cubic NaCl(100)/tetragonal Sr₃Ti₂O₇(001) heterojunction by r²SCAN+rVV10 with HSE06 band edges => valence band offset (film relative to the substrate) -1.52 eV, conduction band offset (film relative to the substrate) 1.71 eV
tetragonal Si₃Ge(112) [diamond structure (110)]/cubic GaP(110) heterojunction by r²SCAN+rVV10 with dielectric-dependent hybrid r²SCAN band edges (remark: not checked against measurements) => valence band offset (film relative to the substrate) 0.75 eV, conduction band offset (film relative to the substrate) -0.76 eV
Pa-3 SrN2O6(110) on Cmcm Sr2Ta2O7(010) by r²SCAN+rVV10 with HSE06 band edges => valence band offset (film relative to the substrate) -1.52 eV, conduction band offset (film relative to the substrate) -0.0915 eV
orthorhombic TlI(010)/cubic InP(110) heterojunction by r²SCAN+rVV10 with HSE06 band edges => valence band offset (film relative to the substrate) -0.471 eV, conduction band offset (film relative to the substrate) 0.397 eV
P63mc CdS(0001)A on R-3m Sb2Te3(0001) by r²SCAN+rVV10 with HSE06 band edges => valence band offset (film relative to the substrate) -0.814 eV, conduction band offset (film relative to the substrate) 1.17 eV
F-43m GaAs(110) on I-42d ZnSnAs2(110) by r²SCAN+rVV10 (remark: not checked against measurements) => valence band offset (film relative to the substrate) -0.12 eV, conduction band offset (film relative to the substrate) 0.53 eV
P63/mmc MgMoN2(10-12) on I4/mmm K2MgH4(001) by r²SCAN+rVV10 with HSE06 band edges => valence band offset (film relative to the substrate) 0.57 eV, conduction band offset (film relative to the substrate) -2.75 eV
fluorite CaF₂(110)/rhombohedral LaAlO₃(101̄4) heterojunction by r²SCAN+rVV10 with HSE06 band edges => valence band offset (film relative to the substrate) -2.84 eV, conduction band offset (film relative to the substrate) 1.40 eV